DFT results

Compound; Space group; Theory; Total magnetic moment per formula unit [μB]
BiCeSrBaO6; P-1, #2; r²SCAN+rVV10; 0.00